Calculated properties

CsNaZn2P2 (P-3m1, No. 164) by PET-OMat-S (machine-learned potential) → cell volume V 147.9 Å³, number of atoms in the cell 6
hexagonal vanadium disilicide by SevenNet-l3i5 (machine-learned potential) → unit cell volume (Z = 3) 115.0 Å³, volume per atom 12.77 Å³
Ga2Al4N3Sb3 (P3m1, No. 156) by rVV10 → volume of the unit cell (Z = 1) 222.0 Å³
CaRhN (P42/mmc, No. 131) by TPSS → unit-cell volume (Z = 2) 97.51 Å³